Calculations on RhHg2 [P4/mmm] with r2SCAN meta-GGA yield a vibrational free energy (50 K) of 18 meV/atom, a vibrational free energy (100 K) of 10 meV/atom, a vibrational free energy (200 K) of -20 meV/atom, a vibrational free energy (298 K) of -62 meV/atom, a vibrational free energy (600 K) of -235 meV/atom and a vibrational free energy (1000 K) of -524 meV/atom.
With r2SCAN+rVV10, we obtain for Rb3Ac2BiSe6 [C2/m] a mean Bader charge (Rb) of 0.79 e, a mean Bader charge (Bi) of 1.20 e, a mean Bader charge (Ac) of 2.00 e and a mean Bader charge (Se) of -1.26 e.
Calculations on Al6AsN5 [Cm] with DFT (PBEsol) yield a computed band gap of 1.1 eV.
With AM05, we obtain for NaLiPo2Se2S2 [F222] a density of states within about 0.4 eV of the Fermi level of 0.225 states/eV per atom.
With r2SCAN meta-GGA, we obtain for MgZr5Zn4 [P4/mmm] a colour CIELAB (L*) of 81, a colour CIELAB (a*) of -1, a colour CIELAB (b*) of 3 and a colour CIELAB (C*) of 3.
With r2SCAN meta-GGA, we obtain for Y4AuCSb [Cmcm] a computed band gap of 0.0 eV.
Calculations on EuZn2Ge2 [P4/nmm] with r2SCAN meta-GGA yield a vibrational free energy (50 K) of 23 meV/atom, a vibrational free energy (100 K) of 18 meV/atom, a vibrational free energy (200 K) of -7 meV/atom, a vibrational free energy (298 K) of -43 meV/atom, a vibrational free energy (600 K) of -197 meV/atom and a vibrational free energy (1000 K) of -461 meV/atom.
With r2SCAN meta-GGA, we obtain for BaAcAg4 [P6/mmm] a width of hyperbolic range of 0.00 eV and a mean interband ε2 from 800 to 2500 nm of 30.